| Crystal | Symmetry | Functional | Remark | Result |
|---|---|---|---|---|
| RbTaTeO6 | Imma, #74 | r²SCAN | - | unit cell volume 544.0 Å³; number of formula units Z 4 |
| Pb2MgSn2S5 | R-3m | PET-OMAD-S (machine-learned potential) | - | unit-cell volume (hexagonal axes, Z = 3) 696.3 Å³ |
| CaNH | R3m | vdW-DF3-opt2 | - | conventional cell volume (hexagonal axes, 9 atoms) 99.63 Å³ |
| ZnSnBi2 | P4/mmm, #123 | PBEsol | doubtful: it relaxed to a cell whose proportions differ from the given one's by over 8% | unit cell volume (Z = 1) 103.0 Å³ |